Calculated properties

## TiNb₃Co₈ (space group P-4m2)
PBEsol results
unit cell volume: 144.6 Å³
number of atoms in the cell: 12

## rock-salt BN
MACE-MPA-0 (machine-learned potential) results
unit cell volume: 42.46 Å³
number of formula units Z: 4
volume per atom: 5.308 Å³